First-principles data

DFT (LDA) run on Sc₄GaC₂Pb (P6̄m2, no. 187) finished: electronic DOS in a window of about ±0.2 eV centered on the Fermi energy = 0.357 states/eV per atom
r2SCAN+SOC run on TaS₂ (R3̄m, no. 166) finished: electronic DOS in a window of about ±0.2 eV centered on the Fermi energy = 0.517 states/eV per atom, mean Fermi speed = 5.166 10⁵ m/s
DFT (r2SCAN) run on BaCd₂Ge₂ (I4/mmm, no. 139) finished: electronic DOS in a window of about ±0.2 eV centered on the Fermi energy = 0.271 states/eV per atom
DFT-PBEsol run on Mg₈Al (I4/mmm, no. 139) finished: electronic DOS in a window of about ±0.2 eV centered on the Fermi energy = 0.396 states/eV per atom, Hill-averaged shear modulus GH = 21.68 GPa, modulus of elasticity (Hill average) = 55.20 GPa, elastic tensor component C11 = 74.61 GPa, elastic tensor component C12 = 15.20 GPa, elastic tensor component C13 = 31.16 GPa
SCAN+rVV10 run on Ta₂FeCo₂ (Immm, no. 71) finished: electronic DOS in a window of about ±0.2 eV centered on the Fermi energy = 0.955 states/eV per atom, spin polarization near the Fermi level = -14.49 %, highest spin magnetic moment among all atomic sites = 2.497 Bohr magnetons
mBEEF run on MgCo₂Pb (P4/mmm, no. 123), on the lattice of MgCo2Sn finished: electronic DOS in a window of about ±0.2 eV centered on the Fermi energy = 0.555 states/eV per atom, mean Fermi speed = 4.505 10⁵ m/s, spin polarization near the Fermi level = -8.28 %, highest spin magnetic moment among all atomic sites = 0.773 Bohr magnetons
r2SCAN+rVV10+SOC run on V₄ZnInN₂ (P6̄m2, no. 187) finished: electronic DOS in a window of about ±0.2 eV centered on the Fermi energy = 0.693 states/eV per atom
DFT (r2SCAN) run on Ni₂CuAl(110) surface (Pmmm, no. 47), 10.3 Å film finished: electronic DOS in a window of about ±0.2 eV centered on the Fermi energy = 0.399 states/eV per atom
DFT (r2SCAN) run on ZrTiAu (I4mm, no. 107) finished: electronic DOS in a window of about ±0.2 eV centered on the Fermi energy = 0.493 states/eV per atom, mean Fermi speed = 3.616 10⁵ m/s
BEEF-vdW run on Rh₃AsP (I2₁2₁2₁, no. 24), +0.8% biaxial strain in the (100) plane finished: electronic DOS in a window of about ±0.2 eV centered on the Fermi energy = 0.532 states/eV per atom, E(ε) − E(0) = 1.538 meV per atom, direction-averaged in-plane stress σip (positive for tension) = 2.248 GPa
DFT (r2SCAN) run on Y₃Au₂Zn₃, (010) surface slab, about 10 Å thick (on the ordered crystal's own axes), with Gd for the outermost Y finished: electronic DOS in a window of about ±0.2 eV centered on the Fermi energy = 0.706 states/eV per atom, spin polarization near the Fermi level = 5.63 %, highest spin magnetic moment among all atomic sites = 6.963 Bohr magnetons
rMS-RPBEl run on ZrAuIn, (101̄0) surface slab, about 12 Å thick (on the ordered crystal's own axes), with Ag for the outermost Au finished: electronic DOS in a window of about ±0.2 eV centered on the Fermi energy = 0.770 states/eV per atom
WC run on TiAl2 (Pmmn), (010) surface, 9.4 Å film finished: electronic DOS in a window of about ±0.2 eV centered on the Fermi energy = 0.824 states/eV per atom
PBEsol+SOC run on WIrCuAl₃ (P2/m, no. 10) finished: electronic DOS in a window of about ±0.2 eV centered on the Fermi energy = 0.534 states/eV per atom
DFT (r2SCAN) run on YRuIr (Imma, no. 74) finished: electronic DOS in a window of about ±0.2 eV centered on the Fermi energy = 0.903 states/eV per atom
DFT (LDA) run on V₂Fe (Cmcm, no. 63), on the lattice of Ti2Fe finished: electronic DOS in a window of about ±0.2 eV centered on the Fermi energy = 1.212 states/eV per atom, spin polarization near the Fermi level = 40.12 %, highest spin magnetic moment among all atomic sites = 0.901 Bohr magnetons